First-principles data

Q: What does r²SCAN with spin–orbit coupling give for Hf1 N2 Zn1 (I4₁/amd, #141)?
A: The spin splitting ΔEVB is 0.00 meV, the spin-splitting parameter α of the valence band is 0.00 eV Å, the energy separation of the spin-split conduction bands is 0.00 meV and the conduction-band spin-splitting coefficient α is 0.00 eV Å.

Q: What does r²SCAN+rVV10 give for In2 Se5 (I4/m, #87)?
A: The mh (∥ ab) is 0.47 mₑ and the hole effective mass along the c axis is 5.4 mₑ.

Q: What does HSE06 give for Mg(Hf)–Ta(Hf) in hafnium oxide (Pca2₁, #29) (remark: some electrons of Mg_Hf–Ta_Hf(-6) may be the host's own; Mg_Hf–Ta_Hf(-6) may not be converged; some electrons of Ta_Hf(-4) may be the host's own)?
A: The binding energy Eb (energy released on pairing) for Mg(Hf)′′ + Ta(Hf)′′′′ → (Mg(Hf)–Ta(Hf))′′′′′′ is -1.04 eV.

Task: estimate the r²SCAN+U result for F5 Fe1 K2 (Pnma, #62).
Answer: highest lattice vibrational frequency 578 1/cm, highest long-wavelength LO phonon frequency ωLO 578 1/cm, centroid of the phonon DOS 230 1/cm, θD (from mean phonon frequency) 440 K, largest frequency gap in the phonon band structure 78 1/cm and ZPE 42.7 meV per atom

Task: estimate the r²SCAN result for Fe9 La2 Zr1 (R3̄m, #166).
Answer: La-site Vzz -17.4 ×10²¹ V/m², asymmetry parameter of the electric field gradient at La 0.00, absolute value of eQV_zz/h at the lanthanum nucleus 86.7 MHz, highest NQR transition frequency for La 18.6 MHz, Zr-site Vzz 8.16 ×10²¹ V/m² and asymmetry parameter of the electric field gradient at Zr 0.00

Task: estimate the r²SCAN result for Au4 Zn3 (Im3̄m, #229).
Answer: volume 16.9 Å³/atom

Q: What does r²SCAN give for Co2 Fe2 Ge1 (R3̄m, #166)?
A: The bulk modulus B is 183 GPa.

Task: estimate the r²SCAN result for Ho2 Pt1 (Pnma, #62).
Answer: bulk modulus B 78 GPa

Q: What does r²SCAN give for Eu3 Ni6 Si2 (Im3̄m, #229) (remark: metallic, and in good metals electrons carry most of the heat)?
A: The Pugh's ratio B/G is 1.84, the longitudinal acoustic velocity is 4.50 km s⁻¹, the speed of sound (transverse waves) is 2.53 km s⁻¹, the mean sound velocity vm is 2.81 km s⁻¹, the characteristic Debye temperature Θ is 334 K and the minimal lattice thermal conductivity (k_min) is 0.85 W m⁻¹ K⁻¹.

Q: What does r²SCAN give for Co2 Gd3 Ge4 (C2/m, #12)?
A: The average QTAIM atomic volume of Gd is 17.9 Å3, the average QTAIM atomic volume of Co is 14.8 Å3 and the average QTAIM atomic volume of Ge is 22.5 Å3.

Task: estimate the r²SCAN result for Ta1 W2 (P3̄m1, #164).
Answer: Drude plasma energy ħΩ_p 7.01 eV, Fermi-surface rms average of vF 8.94 ×10⁵ m/s, resistivity–mean free path product (ρλ) 9.39 ×10⁻¹⁶ Ω m², minimum plasma frequency 6.90 eV, ωp,max 7.23 eV and resistivity–mean free path product along the best axis 8.96 ×10⁻¹⁶ Ω m²

Q: What does r²SCAN give for Ru1 V3 (Fm3̄m, #225)?
A: The V–Ru nearest-neighbor distance is 2.57 angstrom and the nearest-neighbour V–V distance is 2.57 angstrom.

Q: What does PBEsol give for As2 O2 Se1 (I4/mmm, #139)?
A: The enthalpy of formation is -0.59 eV per atom.

Q: What does r²SCAN+D3(BJ) give for Ge(Sb) in Cl1 Sb1 Se1 (R3̄m, #166) (site fraction 1/8) (remark: doubtful: the moment doesn't fit the electron count, so bands are partly filled on this k-mesh)?
A: The cell spin magnetic moment is 0.852 μB and the largest local spin magnetic moment μ_spin is 0.172 μB.

Task: estimate the HSE06 result for YHfSb (P4/nmm).
Answer: density of states N(E) averaged over approximately EF ± 0.2 eV 0.648 states/eV per atom

Q: What does r²SCAN+rVV10 with HSE06 band edges give for P3̄m1 MgCl₂ (0001) grown on Fd3̄m Ge (111)?
A: The hole barrier from MgCl₂ into Ge is -4.34 eV and the electron barrier from Ge into MgCl₂ is 1.99 eV.

Q: What does PET-OMat-S (machine-learned potential) give for Pb2 S1 Se1 (I4₁/amd, #141)?
A: The volume is 28.6 Å³/atom.

Task: estimate the BEEF-vdW result for Cu5 Ge1 (C2/m, #12).
Answer: theoretical energy gap 0.00 eV

Q: What does r²SCAN give for Co2 Ga1 Hf1 (P4/mmm, #123)?
A: The DOS at EF with SOC is 0.28 per eV per atom.

Task: estimate the r²SCAN result for Ca₀.₆Hf₀.₄O₁.₄/InAs (remark: a learned potential made the glass; this method failed its lab check).
Answer: mass density of the insulator 5.374 g/cm3 and electronic dielectric constant of the gate insulator 3.384

Task: estimate the r²SCAN result for Lu2Co3Si5 (C2/c).
Answer: enthalpy of formation -0.70 eV per atom

Q: What does r²SCAN give for B1 Pt2 Rh4 Zr2 (I4/mmm, #139)?
A: The asymmetry parameter of the electric field gradient at B is 0.00.

Q: What does r²SCAN give for Sc4Ni2CuAg (R-3m)?
A: The Ag 4d PDOS per atom integrated over occupied states is 9.7 and the band center ε_4d − EF of occupied Ag states is -5.73 eV.

Q: What does r²SCAN give for Bi1 Hg1 P1 (R3m, #160) (remark: doubtful: it relaxed to a cell whose proportions differ from the given one's by over 8%)?
A: The wavenumber of the lowest-lying optical phonon at the Brillouin zone centre (negative if imaginary) is 21.87 1/cm.

Q: What does r²SCAN+rVV10 give for a film of Pa3̄ PdSb₂ (110) on I4̄3d Th₃Sb₄ (110)?
A: The shortest interatomic distance across the interface is 2.59 angstrom and the interface dipole (ID) is 0.16 eV.

Q: What does HSE06 give for Al1 Ga1 Zn1 (F4̄3m, #216)?
A: The wavenumber of the lowest-lying optical phonon at the Brillouin zone centre (negative if imaginary) is 155.2 1/cm.

Q: What does r²SCAN+rVV10 give for Pb1 Se3 Tl4 (I4/mcm, #140)?
A: The enthalpy of formation is -0.48 eV per atom.

Q: What does r²SCAN+rVV10 give for Er1 Li3 Te6 Y2 (C2/m, #12)?
A: The volume is 28.2 Å³/atom.

Task: estimate the PBEsol result for As1 Se3 Y4 (P6₃/mmc, #194).
Answer: volume 23.7 Å³/atom

Q: What does r²SCAN give for NaBa3Ru2O9 (P63/mmc)?
A: The L* is 53, the colour parameter a* is -9, the CIE 1976 b* coordinate is -5 and the chroma (C*ab) is 10.

Task: estimate the HSE06 result for Ag1 Co1 F3 (R3̄c, #167).
Answer: electronic dielectric constant 2.73, index of refraction (n) 1.65, birefringence δ 0.010, reflectance R (hν < Eg) 0.060 and electronic polarisability 5.48 Å³ per formula unit

Q: What does r²SCAN+rVV10 with HSE06 band edges give for Fm-3m LiF(100) on F-43m ScNiSb(110), fit 3?
A: The hole barrier from LiF into ScNiSb is -7.17 eV and the electron barrier from ScNiSb into LiF is 4.31 eV.